Simulation summary

Calculations on Ce on Si's site in amorphous Si3N4 (mean over sites, Fermi level at the valence band's top, against fcc Ce and Si) with r2SCAN (remark: the same calculation in HSE06 failed its lab check in oxides; a learned potential made the glass) yield a formation energy (charge +1) of 0.46 eV, a formation energy (charge 0) of 0.51 eV and a formation energy (charge -1) of 2.31 eV.
With r2SCAN, we obtain for the point defect O<sub>i</sub> in a-Ta<sub>28.57</sub>O<sub>71.43</sub> (site-averaged, E<sub>F</sub> − E<sub>VBM</sub> = 0, O<sub>2</sub> molecules as the reservoir) (remark: the same calculation in HSE06 failed its lab check; a learned potential made the glass) a formation energy (charge +1) of -0.06 eV, a formation energy (charge 0) of 0.96 eV, a formation energy (charge -1) of 2.45 eV and a formation energy (charge -2) of 3.36 eV.
With r2SCAN, we obtain for the point defect F<sub>i</sub> in a-La<sub>18.18</sub>Hf<sub>18.18</sub>O<sub>63.64</sub> (site-averaged, E<sub>F</sub> − E<sub>VBM</sub> = 0, F<sub>2</sub> molecules as the reservoir) (remark: the same calculation in HSE06 failed its lab check; a learned potential made the glass) a formation energy (charge 0) of -2.29 eV and a formation energy (charge -1) of -2.04 eV.